Computed values

r2SCAN+rVV10 with HSE06 band edges run on I41md TaP(101) on I4mm Pb2ZrTiO6(100) [perovskite (110)] (remark: this method failed a lab check: a barrier's change between two metals on one substrate) finished: φBp = 2.74 eV
HSE06 + SOC run on Ba2O7Ta2 [Imma, no. 74], n-type conduction finished: Seebeck coefficient (1e+18 cm⁻³ doping, 600 K) = -555 μV/K, Seebeck coefficient (1e+19 cm⁻³ doping, 600 K) = -360 μV/K, Seebeck coefficient (1e+20 cm⁻³ doping, 600 K) = -184 μV/K, Seebeck coefficient (1e+21 cm⁻³ doping, 600 K) = -77 μV/K
r²SCAN run on MoNbW4 [C2/m, no. 12] finished: niobium 4d occupation number per atom = 4.3, mean energy of the filled niobium 4d states measured from the Fermi level = -2.70 eV, tungsten 5d occupation number per atom = 4.9, mean energy of the filled tungsten 5d states measured from the Fermi level = -2.84 eV, molybdenum 4d occupation number per atom = 5.2, mean energy of the filled molybdenum 4d states measured from the Fermi level = -2.80 eV
r²SCAN run on AuPd2Sr [R-3m, no. 166] finished: real part of the dielectric function at 633 nm = -3.2, imaginary dielectric function ε2(633 nm) = 21
r2SCAN+rVV10 run on 4Hc-tantalum diselenide finished: magnetic moment = 0.26 μB per atom
PET-OMAD-S (machine-learned potential) run on Al5IrLa [P4/mmm, no. 123] finished: min. optical phonon freq. at Γ (imag. as negative) = 115.4 cm^-1
r²SCAN run on LiPbS4U [Imma, no. 74] finished: DOS effective mass md* of the conduction band = 6.5 m₀, NC (300 K) = 4.2e+20 cm^-3, energy offset of the next same-spin conduction band = 0.00 eV, effective hole mass = 1.1 m₀, DOS effective mass m*_DOS (holes) = 3.6 m₀, effective DOS Nv (T = 300 K) = 1.7e+20 cm^-3
PET-OMat-S (machine-learned potential) run on Ge2PbSi [C2/m, no. 12], uniaxial strain ε = +3% along [010] finished: min. optical phonon freq. at Γ (imag. as negative) = 28.82 cm^-1
r²SCAN run on CoNbNiZn [F-43m, no. 216] finished: 11 component of the elastic stiffness tensor in Voigt notation = 257 GPa, 12 component of the elastic stiffness tensor in Voigt notation = 156 GPa, 44 component of the elastic stiffness tensor in Voigt notation = 130 GPa
r²SCAN run on BaGe2O7Zr [C2, no. 5] finished: frequency of the strongest IR mode = 701 cm^-1, IR intensity of the most intense mode = 1862 km/mol, total infrared absorption intensity = 9791 km/mol, maximum polar-mode LO frequency ωLO = 872 cm^-1
r2SCAN+rVV10 run on As5La6S [C2/m, no. 12] finished: perceptual lightness L* = 63, color coordinate a* = 2, b* = 2, C* (CIELAB color) = 3
r²SCAN run on double perovskite Ba2O6ReY finished: d ln M/d ln V = 0.07, bulk modulus B = 154 GPa